compound, symmetry, functional, result
LaCdGa, P63/mmc, r2SCAN, unit cell volume (6 atoms) 154.1 Å³; volume per atom 25.68 Å³
TiCoPtGa intermetallic, "I-4m2, tetragonal", r2SCAN, cell volume V (Z = 2) 108.3 Å³
SnSi4Ge5, "I-4, tetragonal", GFN1-xTB (tight binding), unit cell volume 476.9 Å³; number of formula units Z 2
ZrGeSi2O8, "C2/m, monoclinic", r2SCAN, unit cell volume 225.3 Å³; number of atoms in the cell 24
CaCu3 intermetallic, "R-3m, rhombohedral", HSE06, "conventional cell volume (hexagonal axes, 12 atoms) 225.9 Å³"
Sr7Bi8Ru6O42 (strontium bismuth ruthenium oxide), "P3, trigonal", r2SCAN, conventional cell volume (Z = 1) 951.3 Å³; volume per atom 15.10 Å³
C6H12F6O8S4Sr, C2/c, r2SCAN+rVV10, unit cell volume 1644 Å³; number of atoms in the cell 148
SrGa5 intermetallic, "P6/mmm, hexagonal", r2SCAN+rVV10, cell volume V 124.0 Å³; number of atoms in the cell 6
cubic perovskite calcium ferrate(IV), -, r2SCAN, unit cell volume 52.89 Å³; number of atoms in the cell 5; volume per atom 10.58 Å³
GeC, P63/mmc, GFN1-xTB (tight binding), unit-cell volume 44.48 Å³; number of atoms in the cell 4
Ta2NbMoP4 (tantalum niobium molybdenum phosphide), "Pm, monoclinic", PBE, volume of the unit cell 127.1 Å³; number of formula units Z 1
ScPtC (scandium platinum carbide), "P4_2/mmc, tetragonal", r2SCAN, unit cell volume 90.36 Å³; number of atoms in the cell 6; volume per atom 15.06 Å³
Ti4GaC2Se, "P-6m2, hexagonal", SG4, cell volume V (8 atoms) 105.6 Å³; volume per atom 13.20 Å³
K2HgAs (potassium mercury arsenide), "P6_3/mmc, hexagonal", PBEsol, unit cell volume 246.0 Å³; number of atoms in the cell 8; volume per atom 30.76 Å³
AlGe14Si, R3m, r2SCAN, "cell volume V (hexagonal axes, Z = 3) 1094 Å³"
Ti5ZnAl4 intermetallic, "P4/mmm, tetragonal", rev-vdW-DF2, volume of the unit cell (Z = 1) 159.4 Å³